hexagonal lithium astatide (space group P63mc)
functional: r2SCAN+rVV10
density: 5.09 g/cm³

rhombohedral In2ScRbCl6 (space group R3)
functional: SevenNet-l3i5 (machine-learned potential)
lowest optical phonon at the zone centre (negative if imaginary): 29.78 cm⁻¹

YBiOSe2 (space group P4/nmm)
functional: r2SCAN+rVV10
field gradient Vzz (Y): 9.17 ×10²¹ V/m²
field gradient's asymmetry (Y): 0.00
field gradient Vzz (Bi): -33.4 ×10²¹ V/m²
field gradient's asymmetry (Bi): 0.00
quadrupole coupling size (Bi): 341 MHz
highest NQR line (Bi): 56.8 MHz

orthorhombic Ti5Ge4 (space group Pnma), Ti 2p, reference: titanium, in space group 194
functional: r²SCAN
binding energy from the Fermi level: 453.89 eV
binding energy shift: 0.09 eV
initial state part of the shift: 0.09 eV
screening part of the shift: -0.01 eV